DFT results

Crystal  Space group  Functional  Volume of the conventional unit cell [Å³]  Number of atoms in the cell
ordered ReSe1.25Te0.75  P3m1  PBE+D3(BJ)  251.0  12